Task: estimate the HSE06 result for MnAg7AuCu2 (Cm).
Answer: average DOS within approximately ±0.4 eV of the Fermi level 0.236 states/eV per atom, spin polarisation near the Fermi level -6.05 % and largest atomic spin magnetic moment 4.530 μB

Task: estimate the PBEsol result for the neutral Al vacancy (VAl) in Nb2RhAl3 (P6_3/mmc) (periodic cell with 36 atoms).
Answer: average DOS within approximately ±0.4 eV of the Fermi level 0.654 states/eV per atom

Q: What does TM give for Ag3Al5 (P2/m)?
A: The average DOS within approximately ±0.4 eV of the Fermi level is 0.310 states/eV per atom.

Task: estimate the mTASK result for USi2 (I41/amd).
Answer: average DOS within approximately ±0.4 eV of the Fermi level 1.562 states/eV per atom

Task: estimate the MVS result for Nb incorporated on the vanadium sublattice (Nb_V) in UV2O6 (P-31m) (16.7% Nb-doped) (remark: doubtful).
Answer: average DOS within approximately ±0.4 eV of the Fermi level 0.460 states/eV per atom and spin polarisation near the Fermi level 99.98 %

Q: What does PBEsol give for NbPt (P4/mmm)?
A: The average DOS within approximately ±0.4 eV of the Fermi level is 0.617 states/eV per atom.

Q: What does r2SCAN+SOC give for ordered IrRhZnAl0.75In0.25 (P-42m) (remark: doubtful)?
A: The average DOS within approximately ±0.4 eV of the Fermi level is 0.294 states/eV per atom.

Task: estimate the LDA result for Ir incorporated on the Rh sublattice (IrRh) in Sc3Rh2In3 (P-62m) (site fraction 1/6).
Answer: average DOS within approximately ±0.4 eV of the Fermi level 0.625 states/eV per atom